crystal; symmetry; method; linear specific heat coefficient γ [mJ/(mol K²)]
Nb2NiAl8; P4/mmm; PBEsol+DMFT; 13.15